At the PET-MAD-S 1.6 (machine-learned potential) level, Zr2CN [Imma, #74] shows a unit cell volume (Z = 8) of 403.1 Å³.
According to MACE-MPA-0 (machine-learned potential), Ta2RuNiSi2 [R3m, #160] has a unit cell volume (hexagonal axes) of 292.8 Å³ and a number of formula units Z of 3.
At the r2SCAN+rVV10 level, Ti3STe5 [P3m1, #156] shows a unit cell volume (Z = 1) of 235.2 Å³.
At the PET-OMat-S (machine-learned potential) level, Na3GaI4 [I4/mmm, #139] shows a unit cell volume of 568.4 Å³ and a number of atoms in the cell of 16.